Computed values

compound & symmetry & case & theory & remark & result \\
\hline
CaYPt4 & No. 216 & - & r2SCAN & - & N(E_F) 0.71 per eV per atom \\
Sr2ScSbO6 & P21/c & Tm on Sr's site, in the growth that favours it most & r2SCAN with HSE06 band edges & further charges may be stable & defect formation energy at the valence band maximum (q = +1) -2.06 eV; defect formation energy at the valence band maximum (q = -1) 7.06 eV \\